1. perovskite CuSeO3 (Pnma), at 300 K: DFT-r2SCAN heat-carrier mean free path (median) 25 nm, median phonon group velocity (heat-carrying modes) 2.4 km/s, median phonon lifetime (heat-carrying modes) 9.0 ps
2. Sr3HoRhO6 (R-3c), at 600 K: DFT-r2SCAN heat-carrier mean free path (median) 13 nm, median phonon group velocity (heat-carrying modes) 2.9 km/s, median phonon lifetime (heat-carrying modes) 3.8 ps
3. alpha-B3O6Pr, calculated at 300 K: DFT-r2SCAN heat-carrier mean free path (median) 18 nm, median phonon group velocity (heat-carrying modes) 3.5 km/s, median phonon lifetime (heat-carrying modes) 5.1 ps
4. BaSr2AlO4F (I4/mcm), at 300 K: DFT-r2SCAN heat-carrier mean free path (median) 17 nm, median phonon group velocity (heat-carrying modes) 2.8 km/s, median phonon lifetime (heat-carrying modes) 5.7 ps
5. CuEr3GeS7 (P63), calculated at 600 K: DFT-r2SCAN heat-carrier mean free path (median) 17 nm, median phonon group velocity (heat-carrying modes) 2.2 km/s, median phonon lifetime (heat-carrying modes) 6.3 ps
6. AlHSiSr (P3m1), calculated at 300 K: DFT-r2SCAN heat-carrier mean free path (median) 32 nm, median phonon group velocity (heat-carrying modes) 3.0 km/s, median phonon lifetime (heat-carrying modes) 13 ps
7. Sr4Zr4O11 (P1), at 300 K: DFT-r2SCAN heat-carrier mean free path (median) 23 nm, median phonon group velocity (heat-carrying modes) 3.2 km/s, median phonon lifetime (heat-carrying modes) 5.0 ps
8. La3Rb4S8Y (R-3m), calculated at 600 K: r²SCAN+rVV10 heat-carrier mean free path (median) 16 nm, median phonon group velocity (heat-carrying modes) 2.2 km/s, median phonon lifetime (heat-carrying modes) 6.7 ps
9. BFeO4Pb (Pnma), calculated at 600 K: r²SCAN+U heat-carrier mean free path (median) 16 nm, median phonon group velocity (heat-carrying modes) 2.0 km/s, median phonon lifetime (heat-carrying modes) 6.5 ps
10. Ca2Mo3O8 (P63mc), calculated at 600 K: r²SCAN+U heat-carrier mean free path (median) 19 nm, median phonon group velocity (heat-carrying modes) 2.7 km/s, median phonon lifetime (heat-carrying modes) 6.5 ps
11. B6FeO18Sr6Y (R-3), calculated at 600 K: r²SCAN+U heat-carrier mean free path (median) 7.9 nm, median phonon group velocity (heat-carrying modes) 2.9 km/s, median phonon lifetime (heat-carrying modes) 2.3 ps
12. MgZnPdO4 (Imma), at 600 K: DFT-r2SCAN heat-carrier mean free path (median) 70 nm, median phonon group velocity (heat-carrying modes) 3.5 km/s, median phonon lifetime (heat-carrying modes) 15 ps
13. PPdS (Pbcn), calculated at 300 K: r²SCAN+rVV10 heat-carrier mean free path (median) 180 nm, median phonon group velocity (heat-carrying modes) 3.3 km/s, median phonon lifetime (heat-carrying modes) 46 ps
14. Ba2GeP2 (P21/c), calculated at 300 K: r²SCAN+rVV10 heat-carrier mean free path (median) 40 nm, median phonon group velocity (heat-carrying modes) 2.2 km/s, median phonon lifetime (heat-carrying modes) 17 ps
15. CuS3SrY (Pnma), calculated at 300 K: DFT-r2SCAN heat-carrier mean free path (median) 19 nm, median phonon group velocity (heat-carrying modes) 2.3 km/s, median phonon lifetime (heat-carrying modes) 8.9 ps
16. F6GaRh (R-3), calculated at 300 K: DFT-r2SCAN heat-carrier mean free path (median) 45 nm, median phonon group velocity (heat-carrying modes) 3.6 km/s, median phonon lifetime (heat-carrying modes) 12 ps
17. O2V(M1), calculated at 300 K: r²SCAN+U heat-carrier mean free path (median) 4.5 nm, median phonon group velocity (heat-carrying modes) 4.1 km/s, median phonon lifetime (heat-carrying modes) 1.2 ps
18. α-VO(TeO3) (P21/c), at 600 K: r²SCAN+U heat-carrier mean free path (median) 28 nm, median phonon group velocity (heat-carrying modes) 2.7 km/s, median phonon lifetime (heat-carrying modes) 9.3 ps
19. BaMn2O8P2 (R-3), calculated at 300 K: r²SCAN+U heat-carrier mean free path (median) 9.3 nm, median phonon group velocity (heat-carrying modes) 2.5 km/s, median phonon lifetime (heat-carrying modes) 4.2 ps
20. CuAlP2Se6 (R3), at 600 K: r²SCAN+rVV10 heat-carrier mean free path (median) 16 nm, median phonon group velocity (heat-carrying modes) 1.9 km/s, median phonon lifetime (heat-carrying modes) 5.5 ps
21. Mg2CdO3 (P-3m1), at 300 K: DFT-r2SCAN heat-carrier mean free path (median) 15 nm, median phonon group velocity (heat-carrying modes) 3.6 km/s, median phonon lifetime (heat-carrying modes) 5.9 ps
22. HfO2 (Pmn21), calculated at 600 K: DFT-r2SCAN heat-carrier mean free path (median) 18 nm, median phonon group velocity (heat-carrying modes) 3.2 km/s, median phonon lifetime (heat-carrying modes) 5.4 ps
23. Ca6MnO8 (Fm-3m), at 600 K: r²SCAN+U heat-carrier mean free path (median) 19 nm, median phonon group velocity (heat-carrying modes) 4.3 km/s, median phonon lifetime (heat-carrying modes) 4.7 ps
24. O4TeZn (C2/c), calculated at 600 K: DFT-r2SCAN heat-carrier mean free path (median) 11 nm, median phonon group velocity (heat-carrying modes) 3.0 km/s, median phonon lifetime (heat-carrying modes) 3.4 ps
25. NaNbSe2 (P63/mmc), calculated at 300 K: DFT-r2SCAN heat-carrier mean free path (median) 26 nm, median phonon group velocity (heat-carrying modes) 2.4 km/s, median phonon lifetime (heat-carrying modes) 13 ps
26. FeGaLa3S7 (P63), calculated at 300 K: DFT-r2SCAN heat-carrier mean free path (median) 19 nm, median phonon group velocity (heat-carrying modes) 2.2 km/s, median phonon lifetime (heat-carrying modes) 6.2 ps
27. F2O3TeZn2 (Pnma), calculated at 300 K: DFT-r2SCAN heat-carrier mean free path (median) 18 nm, median phonon group velocity (heat-carrying modes) 2.4 km/s, median phonon lifetime (heat-carrying modes) 6.9 ps
28. GeInIrO6 (P-31c), calculated at 600 K: DFT-r2SCAN heat-carrier mean free path (median) 27 nm, median phonon group velocity (heat-carrying modes) 2.9 km/s, median phonon lifetime (heat-carrying modes) 8.9 ps
29. Bi2O5Si (Cmc21), calculated at 300 K: DFT-r2SCAN heat-carrier mean free path (median) 4.1 nm, median phonon group velocity (heat-carrying modes) 2.4 km/s, median phonon lifetime (heat-carrying modes) 1.1 ps
30. Ba2Zr7O16 (R-3), at 600 K: DFT-r2SCAN heat-carrier mean free path (median) 16 nm, median phonon group velocity (heat-carrying modes) 3.5 km/s, median phonon lifetime (heat-carrying modes) 4.0 ps
31. MoO6Rb2Se (Pnma), calculated at 300 K: DFT-r2SCAN heat-carrier mean free path (median) 3.1 nm, median phonon group velocity (heat-carrying modes) 1.8 km/s
32. BaS2 (I4/mcm), at 300 K: r²SCAN+rVV10 heat-carrier mean free path (median) 26 nm, median phonon group velocity (heat-carrying modes) 2.3 km/s, median phonon lifetime (heat-carrying modes) 9.2 ps